Calculated properties

| formula | space group | theory | color coordinate L* | CIE 1976 a* coordinate | b* value | metric chroma C*ab |
|---|---|---|---|---|---|---|
| MgPd2Si2 | Fmmm | r2SCAN | 84 | -4 | 8 | 9 |
| La2Ni3Zn2 | C2/m | r2SCAN | 78 | 0.00 | 1 | 1 |